## La₂CuAl₇ (space group No. 115)
r2SCAN results
Drude plasma frequency: 2.55 eV
r.m.s. Fermi speed: 4.34 ×10⁵ m/s
ρ0λ product: 35.9 ×10⁻¹⁶ Ω m²
smallest principal plasma frequency: 2.33 eV
maximum Drude plasma frequency: 2.65 eV
best-axis ρλ: 33.3 ×10⁻¹⁶ Ω m²

## Mg₃Al (space group No. 139)
r2SCAN results
Drude plasma frequency: 7.98 eV
r.m.s. Fermi speed: 11.6 ×10⁵ m/s
ρ0λ product: 9.27 ×10⁻¹⁶ Ω m²
smallest principal plasma frequency: 7.94 eV
maximum Drude plasma frequency: 8.04 eV
best-axis ρλ: 9.21 ×10⁻¹⁶ Ω m²

## Sc6Ge2AsSe3 (space group C2/m)
r2SCAN results
Drude plasma frequency: 3.18 eV
r.m.s. Fermi speed: 6.34 ×10⁵ m/s
ρ0λ product: 31.8 ×10⁻¹⁶ Ω m²
smallest principal plasma frequency: 2.79 eV
maximum Drude plasma frequency: 3.45 eV
best-axis ρλ: 27.8 ×10⁻¹⁶ Ω m²

## Ni2Zn5 (space group P4/mbm)
r2SCAN results
Drude plasma frequency: 6.47 eV
r.m.s. Fermi speed: 7.61 ×10⁵ m/s
ρ0λ product: 9.57 ×10⁻¹⁶ Ω m²
smallest principal plasma frequency: 5.55 eV
maximum Drude plasma frequency: 6.88 eV
best-axis ρλ: 8.70 ×10⁻¹⁶ Ω m²

## MgVCo₂ (space group No. 123)
r2SCAN results
Drude plasma frequency: 3.17 eV
r.m.s. Fermi speed: 3.57 ×10⁵ m/s
ρ0λ product: 18.5 ×10⁻¹⁶ Ω m²
smallest principal plasma frequency: 1.50 eV
maximum Drude plasma frequency: 3.74 eV
best-axis ρλ: 13.5 ×10⁻¹⁶ Ω m²

## CaCu₃Mn₃RuO₁₂ (space group No. 148)
r2SCAN+U results
Drude plasma frequency: 1.85 eV
r.m.s. Fermi speed: 2.54 ×10⁵ m/s
ρ0λ product: 41.7 ×10⁻¹⁶ Ω m²
smallest principal plasma frequency: 1.83 eV
maximum Drude plasma frequency: 1.89 eV
best-axis ρλ: 40.3 ×10⁻¹⁶ Ω m²

## Y₂Cu₂Ag (space group No. 65)
r2SCAN results
Drude plasma frequency: 4.46 eV
r.m.s. Fermi speed: 4.77 ×10⁵ m/s
ρ0λ product: 12.5 ×10⁻¹⁶ Ω m²
smallest principal plasma frequency: 3.91 eV
maximum Drude plasma frequency: 5.06 eV
best-axis ρλ: 9.99 ×10⁻¹⁶ Ω m²

## HfPd₄Zn₂Sn (space group No. 123)
r2SCAN results
Drude plasma frequency: 5.31 eV
r.m.s. Fermi speed: 5.96 ×10⁵ m/s
ρ0λ product: 11.8 ×10⁻¹⁶ Ω m²
smallest principal plasma frequency: 4.53 eV
maximum Drude plasma frequency: 5.66 eV
best-axis ρλ: 10.7 ×10⁻¹⁶ Ω m²